Calculated properties

crystal	symmetry	functional	refractive index at long wavelengths	electronic permittivity	refractive index at 589 nm	birefringence at long wavelengths	birefringence at 589 nm	Abbe number
RbLiB2Cl8	R-3	r²SCAN shifted to the HSE06 gap	1.68	2.83	1.70	0.006	0.006	55
Sm(NH2SO3)3·2H2O	P-1	r²SCAN+rVV10 shifted to the HSE06 gap	1.61	2.58	1.62	0.027	0.027	77
C14H12O8S	P-1	r²SCAN+rVV10 shifted to the HSE06 gap	1.73	2.98	1.76	0.213	0.243	31
FrCu2ICl2	P21/m	r²SCAN+rVV10 shifted to the HSE06 gap	1.94	3.77	1.99	0.051	0.063	25